When SrTcF6 (space group R-3m) is calculated with r2SCAN meta-GGA, the ΔE_hull is 7 meV/atom, the cohesive energy (E_coh) is 4.83 eV/atom and the ρ_calc is 4.64 g/cm^3. When BaMnFeF7 (space group P2_1/c) is calculated with r2SCAN+U, the ΔE_hull is 0.0 meV/atom and the ρ_calc is 4.58 g/cm^3. We ran r2SCAN meta-GGA on MgSnP2O7 (space group P-1) and found that its ΔE_hull is 67 meV/atom, its cohesive energy (E_coh) is 5.23 eV/atom, its ρ_calc is 3.79 g/cm^3 and its E_form (SOC) is -2.347 eV/atom. We ran r2SCAN meta-GGA on Pu2Cl2F3 (space group C2/m) and found that its ΔE_hull is 16 meV/atom, its cohesive energy (E_coh) is 5.06 eV/atom, its ρ_calc is 7.93 g/cm^3 and its E_form (SOC) is -3.312 eV/atom. When YO(NO3) (space group Pcca) is calculated with r2SCAN+rVV10, the ΔE_hull is 0.0 meV/atom, the cohesive energy (E_coh) is 5.32 eV/atom and the ρ_calc is 4.06 g/cm^3. When TlCaBr3 (space group Cmcm) is calculated with r2SCAN+rVV10, the ΔE_hull is 0.0 meV/atom, the cohesive energy (E_coh) is 3.59 eV/atom, the ρ_calc is 5.07 g/cm^3 and the E_form (SOC) is -1.747 eV/atom. When La2ZnMnO6 (space group R-3) is calculated with r2SCAN+U, the ΔE_hull is 0.0 meV/atom and the ρ_calc is 6.95 g/cm^3. When BH3Se (space group Pmc2_1) is calculated with r2SCAN+rVV10, the ΔE_hull is 0.0 meV/atom, the cohesive energy (E_coh) is 3.30 eV/atom and the ρ_calc is 2.58 g/cm^3.